orthorhombic InCr2V2Te8 in Imm2, #44 by r2SCAN+rVV10 → conventional cell volume (Z = 2) 721.8 Å³
tetragonal NiRu4 in I4/mmm, #139 by PBEsol → conventional cell volume 128.6 Å³, number of formula units Z 2, volume per atom 12.86 Å³
VMoSSe3 in P3m1 by HSE06+D3(BJ) → conventional cell volume 109.1 Å³, number of formula units Z 1
tetragonal CaMn4C3 in P4/mmm, #123 by r2SCAN → conventional cell volume 91.28 Å³, number of formula units Z 1